formula & system & method & remark & standard deviation of the thermodynamic transition level ε(+1/0) with respect to the VBM, over sites [eV] & standard deviation of the thermodynamic transition level ε(0/-1) with respect to the VBM, over sites [eV] & standard deviation of the thermodynamic transition level ε(-1/-2) with respect to the VBM, over sites [eV] & standard deviation of the thermodynamic transition level ε(0/-2) with respect to the VBM, over sites [eV] \\
\hline
a-Al$_{40}$O$_{60}$ (at.%) & point defect $\mathrm{O_{i}}$ & HSE06 & this method failed its lab check; a learned potential made the glass & 0.50 & 0.31 & 0.26 & 0.13 \\